Simulation summary

Compound & Space group & System & Functional & Result \\
\hline
Hf(0001)/B-terminated CuAl2-type Ta2B(001) interface & - & - & r2SCAN+rVV10 & work of separation 4.65 J/m²; work of adhesion (at most twice the metal's surface energy) 4.33 J/m²; contact angle 0 degrees; spacing 1.53 Å \\
SrCa3S4 & P4/mmm & +0.75% uniaxial strain along [110] & r²SCAN & static permittivity 11.5 \\